| Formula | Symmetry | System | measured | Functional | Remark | Result |
|---|---|---|---|---|---|---|
| ScCo2Sb | Fm-3m | - | - | DFT-r2SCAN | - | energy above hull 144 meV/atom; cohesive energy 4.42 eV/atom; states at Fermi level 0.16 per eV per atom; unenhanced Sommerfeld coefficient 1.48 mJ/(mol K²); density 8.00 g/cm³; formation energy with spin-orbit coupling -0.412 eV/atom |
| LaFe2C2 | I4/mmm | - | - | PBEsol+DMFT | - | electronic heat capacity coefficient γ 8.520 mJ/(mol K²) |
| Ni2CuZn | #123 | - | - | DFT-r2SCAN | - | energy above hull 28 meV/atom; cohesive energy 3.77 eV/atom; states at Fermi level 0.24 per eV per atom; unenhanced Sommerfeld coefficient 2.28 mJ/(mol K²); density 9.14 g/cm³ |
| VCrNi6 | #38 | - | - | DFT-r2SCAN | - | energy above hull 74 meV/atom; cohesive energy 4.55 eV/atom; states at Fermi level 0.86 per eV per atom; unenhanced Sommerfeld coefficient 16.16 mJ/(mol K²); density 8.55 g/cm³ |
| Y2MgCu9 | #166 | - | - | DFT-r2SCAN | - | energy above hull 92 meV/atom; cohesive energy 3.87 eV/atom; states at Fermi level 0.48 per eV per atom; unenhanced Sommerfeld coefficient 13.6 mJ/(mol K²); density 7.11 g/cm³ |
| ScHfSn4 | #38 | - | - | DFT-r2SCAN | - | energy above hull 17 meV/atom; cohesive energy 4.26 eV/atom; states at Fermi level 0.33 per eV per atom; unenhanced Sommerfeld coefficient 4.68 mJ/(mol K²); density 8.37 g/cm³; formation energy with spin-orbit coupling -0.351 eV/atom |
| Sr5P4 | #64 | - | - | r2SCAN+rVV10 | - | vibrational entropy (50 K) 36.0 J/(mol K); vibrational entropy (100 K) 113.4 J/(mol K); vibrational entropy (200 K) 236.7 J/(mol K); vibrational entropy (298 K) 319.5 J/(mol K); vibrational entropy (600 K) 471.6 J/(mol K); vibrational entropy (1000 K) 585.0 J/(mol K) |
| PbThMo10Re2Se6S10 | #2 | element: Th | - | r2SCAN, harmonic | - | ratio of the lowest phonon gap's upper edge to its lower (1 if there is no gap) by r2SCAN 1.17; zero-point energy by r2SCAN 41.6 meV per atom; vibrational entropy at 298 K by r2SCAN 840 J/(mol K); mean frequency of Th's vibrations by r2SCAN 65 cm⁻¹; mean force constant of Th by r2SCAN 78 N/m; root-mean-square displacement of Th along one axis at 0 K by r2SCAN 0.0399 Å |
| Cd2Sn2Bi3P | #5 | - | - | r2SCAN+rVV10, harmonic, at constant volume | - | harmonic heat capacity at 298 K by r2SCAN 192.0 J/(mol K) |
| Mn2FeGe5 | P-4n2 | - | - | DFT-r2SCAN | - | vibrational entropy (50 K) 20.8 J/(mol K); vibrational entropy (100 K) 77.6 J/(mol K); vibrational entropy (200 K) 180.0 J/(mol K); vibrational entropy (298 K) 252.0 J/(mol K); vibrational entropy (600 K) 386.4 J/(mol K); vibrational entropy (1000 K) 487.2 J/(mol K) |
| Ba2AuGa7 | #115 | - | - | DFT-r2SCAN | - | energy above hull 23 meV/atom; cohesive energy 3.27 eV/atom; states at Fermi level 0.35 per eV per atom; unenhanced Sommerfeld coefficient 8.3 mJ/(mol K²); density 7.09 g/cm³; formation energy with spin-orbit coupling -0.532 eV/atom |
| CaPdNiP2 | #22 | - | - | PBEsol+DMFT | - | electronic heat capacity coefficient γ 5.865 mJ/(mol K²) |
| Au2ZnIn | #99 | - | - | DFT-r2SCAN | - | energy above hull 74 meV/atom; cohesive energy 2.86 eV/atom; states at Fermi level 0.24 per eV per atom; unenhanced Sommerfeld coefficient 2.24 mJ/(mol K²); density 12.91 g/cm³; formation energy with spin-orbit coupling -0.186 eV/atom |
| amorphous cobalt-boron alloy (79 at.% Co and 21 at.% B) | - | - | - | DFT-r2SCAN | a learned potential made the glass | vibrational entropy at 300 K 3.01 k_B per atom; zero-point energy 48.9 meV/atom |
| CuAl3Se5 | #1 | - | - | DFT-r2SCAN | - | vibrational entropy (50 K) 36.0 J/(mol K); vibrational entropy (100 K) 102.6 J/(mol K); vibrational entropy (200 K) 211.5 J/(mol K); vibrational entropy (298 K) 288.9 J/(mol K); vibrational entropy (600 K) 437.4 J/(mol K); vibrational entropy (1000 K) 550.8 J/(mol K) |
| PrOI | P4/nmm | - | - | r2SCAN+rVV10 | - | isochoric heat capacity (50 K) 26.7 J/(mol K); isochoric heat capacity (100 K) 43.8 J/(mol K); isochoric heat capacity (200 K) 60.0 J/(mol K); isochoric heat capacity (298 K) 66.6 J/(mol K); isochoric heat capacity (600 K) 72.6 J/(mol K); isochoric heat capacity (1000 K) 74.1 J/(mol K) |
| MgScIrRh | #216 | - | - | DFT-r2SCAN | - | lowest optical phonon at the zone centre (negative if imaginary) 149.9 cm⁻¹; mean linear thermal expansion coefficient at 300 K 9.061 10⁻⁶/K; mean Grüneisen parameter at 300 K 1.708; heat capacity at constant pressure at 300 K 94.36 J/(mol K); entropy at 298.15 K 122.88 J/(mol K) |
| Ti3MoCo2Si2Ge | #6 | - | - | PBEsol+DMFT | - | electronic heat capacity coefficient γ 18.252 mJ/(mol K²) |
| Zn3BeTe4 | #215 | element: Te | - | PBEsol, harmonic | - | ratio of the lowest phonon gap's upper edge to its lower (1 if there is no gap) by PBEsol 1.14; zero-point energy by PBEsol 30.2 meV per atom; vibrational entropy at 298 K by PBEsol 299.2 J/(mol K); mean frequency of Te's vibrations by PBEsol 115 cm⁻¹; mean force constant of Te by PBEsol 126 N/m; root-mean-square displacement of Te along one axis at 0 K by PBEsol 0.0391 Å |
| Ti2TaMo3 | #65 | - | - | DFT-r2SCAN | - | energy above hull 85 meV/atom; cohesive energy 5.77 eV/atom; states at Fermi level 1.53 per eV per atom; unenhanced Sommerfeld coefficient 21.66 mJ/(mol K²); density 9.74 g/cm³; formation energy with spin-orbit coupling -0.064 eV/atom |
| Tb5Pd2In4 | #55 | - | - | DFT-r2SCAN | - | energy above hull 0.0 meV/atom; states at Fermi level 0.57 per eV per atom; unenhanced Sommerfeld coefficient 14.7 mJ/(mol K²); density 9.08 g/cm³; net moment without 4f moments 0.26 μB per formula unit |
| FeSi2 | #225 | sheared by +4.5% between the [110] and [001] axes | - | PBEsol+DMFT | - | electronic heat capacity coefficient γ 9.225 mJ/(mol K²) |
| γ-MgH2 | #60 | Pbcn before structural optimization | MgH2 (P42/mnm): heat capacity 35.4 J/(mol K) (single crystal, 298 K), standard entropy 31.1 J/(mol K) (single crystal, 298 K) | DFT-r2SCAN | - | lowest optical phonon at the zone centre (negative if imaginary) 191.2 cm⁻¹; heat capacity at constant pressure at 300 K 33.90 J/(mol K); entropy at 298.15 K 29.310 J/(mol K) |
| La2Ni15In2 | #166 | - | - | DFT-r2SCAN | - | energy above hull 83 meV/atom; cohesive energy 4.45 eV/atom; states at Fermi level 0.83 per eV per atom; unenhanced Sommerfeld coefficient 37.0 mJ/(mol K²); density 8.86 g/cm³ |
| Hf4AlAsN2 | P-6m2 | - | - | DFT-r2SCAN | - | energy above hull 119 meV/atom; cohesive energy 6.44 eV/atom; states at Fermi level 0.30 per eV per atom; unenhanced Sommerfeld coefficient 5.60 mJ/(mol K²); density 11.32 g/cm³; formation energy with spin-orbit coupling -1.256 eV/atom |
| Pm3Pd20Ge6 | #225 | - | - | a learned potential, quasi-harmonic to first order, at constant pressure, on a structure that the potential relaxed and DFT didn't | - | heat capacity at constant pressure at 300 K by a learned potential 708 J/(mol K) |
| a-(Hf0.84Ti0.16)O2 | - | - | - | r2SCAN+rVV10 | a learned potential made the glass | vibrational entropy at 300 K 2.38 k_B per atom; zero-point energy 68.8 meV/atom |
| EuPd2Pt3 | P6/mmm | - | - | DFT-r2SCAN | - | energy above hull 0.0 meV/atom; cohesive energy 5.19 eV/atom; states at Fermi level 1.25 per eV per atom; unenhanced Sommerfeld coefficient 17.58 mJ/(mol K²); density 14.39 g/cm³; formation energy with spin-orbit coupling -0.609 eV/atom |
| ordered NiSn1.25Ge0.75 | #215 | under uniaxial strain of +2.4% in the [001] direction | - | PBEsol+DMFT | - | electronic heat capacity coefficient γ 2.361 mJ/(mol K²) |
| Nb2MoRh9 | #123 | - | - | DFT-r2SCAN | - | energy above hull 21 meV/atom; cohesive energy 6.08 eV/atom; states at Fermi level 0.54 per eV per atom; unenhanced Sommerfeld coefficient 15.4 mJ/(mol K²); density 11.67 g/cm³ |
| NbIr | P21/m | (001) surface, 14.6 Å film | - | PBEsol+DMFT | - | electronic heat capacity coefficient γ 3.870 mJ/(mol K²) |
| RhPd2Sn2 | #36 | - | - | DFT-r2SCAN | - | energy above hull 45 meV/atom; cohesive energy 4.50 eV/atom; states at Fermi level 0.42 per eV per atom; unenhanced Sommerfeld coefficient 5.00 mJ/(mol K²); density 10.68 g/cm³; formation energy with spin-orbit coupling -0.461 eV/atom |